DFT (r2SCAN) gives Ca2Ir2Sn in C2/c a reflectance trough wavelength of 660 nm and a R at the reflectance dip of 42 %.